DFT results

Crystal & Symmetry & Functional & Unit cell volume [Å³] & Number of atoms in the cell \\
\hline
Zr$_3$Ti$_2$Si$_3$ & P6$_3$/mcm, hexagonal & GGA-PBEsol & 273.1 & 16 \\